Calculated properties

When C on N's site next to Li on Al's site in wurtzite AlN [P63mc] is calculated with HSE06 (remark: C_N–Li_Al(+4) can rearrange into a lower defect; C_N–Li_Al(+4) may not be converged; C_N–Li_Al can rearrange into a lower defect), the pair binding energy for (C_N-Li_Al)⁺⁴ formed from C_N⁺³ + Li_Al⁺¹ (positive if bound) is 5.88 eV.
When a Hf_In-Zn_Ga pair in IGZO [P2/m] (an ordered alloy) is calculated with HSE06, the pair binding energy for (Hf_In-Zn_Ga)⁺¹ formed from Hf_In⁺¹ + Zn_Ga⁰ (positive if bound) is 0.12 eV and the pair binding energy for (Hf_In-Zn_Ga)⁰ formed from Hf_In⁺¹ + Zn_Ga⁻¹ (positive if bound) is 0.36 eV.
When a Be_Ga-Vac_Ga pair in gallium nitride is calculated with HSE06 (remark: Be_Ga–v_Ga can rearrange into a lower defect), the pair binding energy for Fermi energy at mid-gap (positive if bound) is 0.09 eV.
We ran HSE06 on As on C's site next to Be on C's site in C [Fd-3m] and found that its pair binding energy for (As_C-Be_C)⁺¹ formed from As_C⁺¹ + Be_C⁰ (positive if bound) is 2.74 eV, its pair binding energy for (As_C-Be_C)⁰ formed from As_C⁺¹ + Be_C⁻¹ (positive if bound) is 2.20 eV and its pair binding energy for (As_C-Be_C)⁻¹ formed from As_C⁺¹ + Be_C⁻² (positive if bound) is 2.33 eV.
When Ba on Hf's site next to Zr on Hf's site in monoclinic HfO2 [P21/c] is calculated with HSE06 (remark: the host may rearrange around Ba_Hf–Zr_Hf(0); the host may rearrange around Ba_Hf(0)), the pair binding energy for neutral pair from neutral constituents (positive if bound) is 0.04 eV.
We ran HSE06 on a H_i-O_i pair in β-silicon nitride [P6_3/m] and found that its pair binding energy for (H_i-O_i)⁺¹ formed from H_i⁺¹ + O_i⁰ (positive if bound) is 0.43 eV.
When a N_O-H_i pair in α-quartz silica is calculated with HSE06 (remark: N_O–H_i(-2) is lower with its parts further apart), the pair binding energy for (N_O-H_i)⁻² formed from N_O⁻¹ + H_i⁻¹ (positive if bound) is -0.93 eV.
When a Zr_Sc-Vac_O pair in cubic scandium oxide is calculated with PBE0, the pair binding energy for (Zr_Sc-Vac_O)⁺³ formed from Zr_Sc⁺¹ + Vac_O⁺² (positive if bound) is -0.86 eV, the pair binding energy for (Zr_Sc-Vac_O)⁺² formed from Zr_Sc⁺¹ + Vac_O⁺¹ (positive if bound) is -0.43 eV, the pair binding energy for (Zr_Sc-Vac_O)⁺¹ formed from Zr_Sc⁺¹ + Vac_O⁰ (positive if bound) is 0.11 eV, the pair binding energy for (Zr_Sc-Vac_O)⁰ formed from Zr_Sc⁰ + Vac_O⁰ (positive if bound) is 0.47 eV, the pair binding energy for (Zr_Sc-Vac_O)⁻¹ formed from Zr_Sc⁻¹ + Vac_O⁰ (positive if bound) is 0.38 eV and the pair binding energy for (Zr_Sc-Vac_O)⁻² formed from Zr_Sc⁻¹ + Vac_O⁻¹ (positive if bound) is 0.25 eV.
We ran r2SCAN on a Ga_As-Sn_Ga pair in gallium arsenide (remark: Ga_As–Sn_Ga(+1) can rearrange into a lower defect) and found that its pair binding energy for (Ga_As-Sn_Ga)⁺¹ formed from Ga_As⁰ + Sn_Ga⁺¹ (positive if bound) is 0.51 eV.
We ran r2SCAN on a N_O-H_i pair in rutile germanium dioxide [P4_2/mnm] (remark: N_O–H_i(+6) can rearrange into a lower defect; N_O–H_i(+6) may not be converged; the host may rearrange around N_O–H_i(+6); N_O(+5) can rearrange into a lower defect; N_O(+5) may not be converged; the host may rearrange around N_O(+5)) and found that its pair binding energy for (N_O-H_i)⁺⁶ formed from N_O⁺⁵ + H_i⁺¹ (positive if bound) is -1.12 eV.
When a B_Mg-Li_Mg pair in magnesium oxide is calculated with r2SCAN, the pair binding energy for (B_Mg-Li_Mg)⁰ formed from B_Mg⁺¹ + Li_Mg⁻¹ (positive if bound) is 1.03 eV and the pair binding energy for (B_Mg-Li_Mg)⁻¹ formed from B_Mg⁰ + Li_Mg⁻¹ (positive if bound) is 0.35 eV.
When an Al_Sn-Sb_Sn pair in rutile tin dioxide [P4_2/mnm] is calculated with r2SCAN, the pair binding energy for (Al_Sn-Sb_Sn)⁺¹ formed from Al_Sn⁰ + Sb_Sn⁺¹ (positive if bound) is 0.10 eV and the pair binding energy for (Al_Sn-Sb_Sn)⁰ formed from Al_Sn⁻¹ + Sb_Sn⁺¹ (positive if bound) is 0.42 eV.